Computed values

AgLiHgSiSe4 [I-4] by HSE06 hybrid DFT => theoretical lowest direct band-gap energy E<sub>dir</sub> 1.733 eV
LiGaCl<sub>3</sub>Br [#1] by DD-PBE0 => theoretical lowest direct band-gap energy E<sub>dir</sub> 7.559 eV
Ba<sub>2</sub>LaBiO<sub>6</sub> [#225] by HSE06 hybrid DFT => theoretical lowest direct band-gap energy E<sub>dir</sub> 4.195 eV [expt.: Ba2LaBiO6 (monoclinic double perovskite, C2/m): optical gap 1.77 eV (powder, diffuse reflectance)]
tI16-B<sub>2</sub>CO by r2SCAN meta-GGA => theoretical lowest direct band-gap energy E<sub>dir</sub> 4.197 eV
C<sub>8</sub>H<sub>10</sub>O<sub>4</sub> [#4] by r2SCAN+D3(BJ) => theoretical lowest direct band-gap energy E<sub>dir</sub> 5.399 eV
Zn<sub>3</sub>CdSSe<sub>2</sub>Te [#1], +0.8% uniaxial strain along [001] by HSE06 hybrid DFT => theoretical lowest direct band-gap energy E<sub>dir</sub> 1.981 eV
WSTe [#164], +2.4% biaxial strain in the (0001) plane by B1WC => theoretical lowest direct band-gap energy E<sub>dir</sub> 1.937 eV
In<sub>2</sub>SeS, atomically thin sheet, two layers, turned 180°, S over Se by HSE06@PBE => theoretical lowest direct band-gap energy E<sub>dir</sub> 2.077 eV
LiBa4Bi3O12 [Im-3m], -1% uniaxial strain along [111] by B3PW91 => theoretical lowest direct band-gap energy E<sub>dir</sub> 2.400 eV
AuCd<sub>2</sub>GaS<sub>4</sub> [#121], on the lattice of AgCd2GaS4 by SCAN0 => theoretical lowest direct band-gap energy E<sub>dir</sub> 2.192 eV
Te [#152], -0.5% uniaxial strain along [0001] by GW (G0W0@r2SCAN) => theoretical lowest direct band-gap energy E<sub>dir</sub> 1.157 eV [expt.: unstrained Te (P3121): band gap 0.33 eV (0 K)]
SrCaHf<sub>2</sub>N<sub>4</sub> [#99], -0.8% biaxial strain in the (001) plane by LC-ωPBE => theoretical lowest direct band-gap energy E<sub>dir</sub> 7.817 eV
Sr<sub>4</sub>ZnCdP<sub>2</sub>As<sub>2</sub> [#6] by TASK => theoretical lowest direct band-gap energy E<sub>dir</sub> 1.611 eV
Pb<sub>4</sub>CdTe<sub>5</sub> [#12] by r2SCAN meta-GGA => theoretical lowest direct band-gap energy E<sub>dir</sub> 1.296 eV
Pb<sub>5</sub>ZnSe<sub>3</sub>Te<sub>3</sub> [#156] by HSE06 hybrid DFT => theoretical lowest direct band-gap energy E<sub>dir</sub> 1.131 eV
C<sub>31</sub>H<sub>19</sub>N<sub>3</sub> [#9], -0.5% biaxial strain in the (001) plane by HSE06+D3(BJ) => theoretical lowest direct band-gap energy E<sub>dir</sub> 3.152 eV
Hg3Zn3S4Se2 [P3m1], +1.5% uniaxial strain along [11-20] by HSE06 hybrid DFT => theoretical lowest direct band-gap energy E<sub>dir</sub> 0.694 eV, energy relative to the unstrained structure 0.929 meV per atom, uniaxial stress (tension positive) 0.877 GPa
MgGeP<sub>2</sub> [#122], +2.25% shear strain between [100] and [001] by LC-ωPBE+SOC => theoretical lowest direct band-gap energy E<sub>dir</sub> 6.279 eV, energy relative to the unstrained structure 1.962 meV per atom, τ<sub>shear</sub> 1.319 GPa [expt.: unstrained MgGeP2 (sphalerite, F-43m): band gap 2.0 eV]
SnZnSSe [#156] by rVV10 => theoretical lowest direct band-gap energy E<sub>dir</sub> 0.724 eV
In2AlGa2P4As [Cm] by DFT-LDA => theoretical lowest direct band-gap energy E<sub>dir</sub> 0.970 eV
Pb3SSeTe [P3m1] by HLE17 => theoretical lowest direct band-gap energy E<sub>dir</sub> 1.210 eV
monoclinic Bi4SOSe2Cl4 [No. 8], [001] axis strained uniaxially by +4.5% by r2SCAN+D3(BJ) => theoretical lowest direct band-gap energy E<sub>dir</sub> 1.968 eV
YScGe<sub>2</sub>O<sub>7</sub> [#5] by evGW0@r2SCAN => theoretical lowest direct band-gap energy E<sub>dir</sub> 6.813 eV
Al6P5As [Pmm2], on the lattice of Ga6P5As by DFT-LDA => theoretical lowest direct band-gap energy E<sub>dir</sub> 1.208 eV